formula; symmetry; theory; result
CuMg2TaO5; Cm, monoclinic; r²SCAN; "unit cell volume 610.7 Å³; number of formula units Z 6; volume per atom 11.31 Å³"
Cd3S2Se; I-4m2, tetragonal; DFT-LDA; "unit cell volume 301.7 Å³; number of formula units Z 2"
Au4S4IBr3; P1, triclinic; PET-MAD-S 1.6+D3(BJ) (machine-learned potential); "unit cell volume 317.5 Å³; number of formula units Z 1"
VW4Al; C2/m; r²SCAN; "unit cell volume 183.6 Å³; number of formula units Z 2"
W3Se3S2Te; Cm; rev-vdW-DF2; "unit cell volume 369.3 Å³; number of atoms in the cell 18"
Pb3SeSI2; Cm, monoclinic; HSE; "unit cell volume 517.9 Å³; number of atoms in the cell 14"
KLiCu2Br4; I222; HSE; "unit cell volume 471.3 Å³; number of formula units Z 2"
CaPdCuGa2; I-4m2; PET-OMat-S (machine-learned potential); "unit cell volume 190.7 Å³; number of atoms in the cell 10"
MgGaAlSe2STe; P1, triclinic; r²SCAN; unit cell volume (7 atoms) 184.8 Å³
LuPd2Ag; C2/m, monoclinic; HSE; "unit cell volume 139.9 Å³; number of atoms in the cell 8"
alpha-Sr2VO4; I4/mmm; GGA-PBE; "unit cell volume 186.7 Å³; number of formula units Z 2"
HfTeSe; P3m1, trigonal; r²SCAN+D4; unit cell volume (3 atoms) 85.89 Å³
tetragonal Fe2B; -; HSEsol; unit cell volume (Z = 4) 109.9 Å³
4H-SiC; -; PET-MAD-S 1.6+D3(BJ) (machine-learned potential); "unit cell volume 81.97 Å³; number of atoms in the cell 8; volume per atom 10.25 Å³"
HfCoZn2; Pmmn; r²SCAN; unit cell volume (8 atoms) 116.6 Å³
HoCrTeO6; P-31c, trigonal; r²SCAN+U; "unit cell volume 218.5 Å³; number of atoms in the cell 18; volume per atom 12.14 Å³"
CdIn4P4Se; R3m, rhombohedral; r²SCAN+rVV10; "unit cell volume (hexagonal axes) 780.3 Å³; number of formula units Z 3; volume per atom 26.01 Å³"
CaAlB3O7; P3m1, trigonal; r²SCAN; unit cell volume (12 atoms) 100.8 Å³
Ag3Ge5As6; I-43m, cubic; r²SCAN; "unit cell volume 1234 Å³; number of formula units Z 4; volume per atom 22.03 Å³"
K2Hg3Te4; C222, orthorhombic; HSEsol; "unit cell volume 615.1 Å³; number of formula units Z 2"
BaZn(PO4)F; Pna21, orthorhombic; r²SCAN; unit cell volume (32 atoms) 508.5 Å³
BaCoAuP; P4/nmm, tetragonal; r²SCAN; "unit cell volume 171.4 Å³; number of atoms in the cell 8"
FePd2Pt2; Cm, monoclinic; GGA-PBEsol; unit cell volume (Z = 2) 142.9 Å³
SiSn; P2/c, monoclinic; PET-OMAD-S (machine-learned potential); "unit cell volume 84.10 Å³; number of formula units Z 2"
TlOF; Fddd, orthorhombic; r²SCAN; "unit cell volume 680.2 Å³; number of atoms in the cell 48; volume per atom 14.17 Å³"
K2AuBi; Cmcm, orthorhombic; HSE; "unit cell volume 580.2 Å³; number of atoms in the cell 16"
Mn5SiO12; P-1, triclinic; r²SCAN+U; "unit cell volume 161.8 Å³; number of atoms in the cell 18"
Ta2VN5; P-1, triclinic; r²SCAN; "unit cell volume 387.8 Å³; number of formula units Z 4"
LaTiAu2Ga; I-4m2; vdW-DF-cx; unit cell volume (Z = 2) 210.0 Å³
ZnSnO2F2; Pmmm; r²SCAN; unit cell volume (12 atoms) 143.0 Å³
CaTiO3; R-3, rhombohedral; LDA+U; "unit cell volume (hexagonal axes) 355.6 Å³; number of formula units Z 6"
Au3Ag3Sn2; P-6m2, hexagonal; MACE-MPA-0 (machine-learned potential); "unit cell volume 156.8 Å³; number of formula units Z 1; volume per atom 19.59 Å³"